DFT results

We ran r2SCAN on Ag<sub>6</sub>AuSb (P-1) and found that its volume of the conventional unit cell is 151.1 Å³, its number of formula units Z is 1 and its volume per atom is 18.89 Å³.
When Co<sub>8</sub>Pt<sub>3</sub> (I4/mmm) is calculated with r2SCAN, the volume of the conventional unit cell (Z = 2) is 268.8 Å³ and the volume per atom is 12.22 Å³.
We ran PBEsol on Ga3AlO6 (Cm) and found that its volume of the conventional unit cell (20 atoms) is 204.7 Å³.
We ran rev-vdW-DF2 on AlIn<sub>3</sub>Br<sub>12</sub> (C2) and found that its volume of the conventional unit cell is 972.0 Å³ and its number of atoms in the cell is 32.
When C5H10N2S2 (C2/c) is calculated with r²SCAN+D3(BJ), the volume of the conventional unit cell (76 atoms) is 671.4 Å³.
When Mn<sub>2</sub>Ni<sub>9</sub>Bi (P4/mmm) is calculated with r2SCAN, the volume of the conventional unit cell is 144.2 Å³, the number of atoms in the cell is 12 and the volume per atom is 12.02 Å³.
We ran r2SCAN on Sr<sub>2</sub>AgAu<sub>6</sub>Si (C2/m) and found that its volume of the conventional unit cell is 465.0 Å³ and its number of formula units Z is 2.
When FrBiF6 (R-3) is calculated with r2SCAN, the volume of the conventional unit cell (hexagonal axes) is 471.6 Å³, the number of atoms in the cell is 24 and the volume per atom is 19.65 Å³.
We ran PET-OMAD-S (machine-learned potential) on PbHgSeTe (P3m1) and found that its volume of the conventional unit cell is 143.4 Å³ and its number of atoms in the cell is 4.
We ran PBE on KH (Fm-3m) and found that its volume of the conventional unit cell is 185.7 Å³ and its number of formula units Z is 4.
We ran r²SCAN+rVV10 on BaSr5Bi4 (C2/m) and found that its volume of the conventional unit cell (20 atoms) is 825.8 Å³ and its volume per atom is 41.29 Å³.
We ran SevenNet-0 (machine-learned potential) on Ta2Pt2SiGe (Pmn21) and found that its volume of the conventional unit cell is 190.6 Å³ and its number of formula units Z is 2.
We ran r²SCAN+rVV10 on NiTiF<sub>8</sub> (Imm2) and found that its volume of the conventional unit cell (20 atoms) is 226.4 Å³.
When BaNbF6 (R-3m) is calculated with r2SCAN, the volume of the conventional unit cell (hexagonal axes, Z = 3) is 364.6 Å³.
When fluorite-type PtAl<sub>2</sub> is calculated with PBE, the volume of the conventional unit cell is 210.2 Å³ and the number of formula units Z is 4.
We ran r²SCAN+rVV10 on Al<sub>2</sub>W<sub>3</sub>(PO<sub>4</sub>)<sub>2</sub>S<sub>6</sub> (P321) and found that its volume of the conventional unit cell (21 atoms) is 340.2 Å³.
When Cd3S2Se (Cm) is calculated with Stillinger-Weber (force field), the volume of the conventional unit cell is 618.4 Å³ and the number of formula units Z is 4.
We ran PET-OMat-S (machine-learned potential) on NaGaS2 (P-3m1) and found that its volume of the conventional unit cell (4 atoms) is 76.59 Å³.
When MgZnO<sub>2</sub> (P3m1) is calculated with PBEsol, the volume of the conventional unit cell is 47.43 Å³, the number of formula units Z is 1 and the volume per atom is 11.86 Å³.
We ran r²SCAN+U on CuHfO<sub>3</sub> (P2<sub>1</sub>/c) and found that its volume of the conventional unit cell (Z = 4) is 217.8 Å³.
We ran r²SCAN+rVV10 on Sr4Dy4AgCu2AuTe6Se6 (#6) and found that its volume of the conventional unit cell (24 atoms) is 649.0 Å³.
When TiVGe<sub>2</sub> (Pmm2) is calculated with r2SCAN, the volume of the conventional unit cell (Z = 1) is 60.58 Å³ and the volume per atom is 15.15 Å³.
When Mg<sub>3</sub>HgSSe<sub>3</sub> (Pm) is calculated with r2SCAN, the volume of the conventional unit cell (8 atoms) is 208.6 Å³.
We ran LDA on Ti<sub>2</sub>NbC<sub>2</sub>Si (P-6m2) and found that its volume of the conventional unit cell is 142.8 Å³ and its number of formula units Z is 2.
We ran PET-OMAD-S (machine-learned potential) on TiPdSi (Pnma) and found that its volume of the conventional unit cell (12 atoms) is 173.5 Å³.
When Sr3Sn2O7 (Cmmm) is calculated with rigid-ion Morse (force field), the volume of the conventional unit cell is 343.1 Å³ and the number of atoms in the cell is 24.
We ran r2SCAN on Fe<sub>3</sub>CoB<sub>3</sub> (Cmcm) and found that its volume of the conventional unit cell (Z = 4) is 241.9 Å³.
We ran HSE06 on Cd<sub>3</sub>ZnTe<sub>2</sub>S<sub>2</sub> (Pmm2) and found that its volume of the conventional unit cell is 228.3 Å³, its number of atoms in the cell is 8 and its volume per atom is 28.53 Å³.
We ran r2SCAN on 4H-BaRhO<sub>3</sub> (P6<sub>3</sub>/mmc) and found that its volume of the conventional unit cell (Z = 4) is 275.6 Å³.
When Sr<sub>16</sub>AuTi<sub>6</sub>TaO<sub>32</sub> (P4/mmm) is calculated with r2SCAN, the volume of the conventional unit cell is 779.0 Å³ and the number of formula units Z is 1.
We ran r2SCAN on Th3SiN (Cmcm) and found that its volume of the conventional unit cell (Z = 4) is 467.2 Å³.
We ran PBE on zinc-blende AlAs (F-43m) and found that its volume of the conventional unit cell (Z = 4) is 188.4 Å³ and its volume per atom is 23.55 Å³.